Calculated properties

Formula	Symmetry	System	Method	Vacuum work function [eV]
Zr2Se(10-10)	P6_3/mmc	-	r2SCAN+rVV10	4.14
CuPS(100)	Pnma	-	DFT (r2SCAN)	4.39
half-Heusler YNiBi(111)	-	Y-terminated, with Ni beneath	DFT (r2SCAN)	3.11
Mn4NiIr2Ga	I-4m2	(116) surface	DFT (r2SCAN)	4.55